DFT results

compound, space group, theory, unit cell volume [Å³], number of formula units Z
LiBa₂As₂, C2/m, r2SCAN+rVV10, 580.2, 4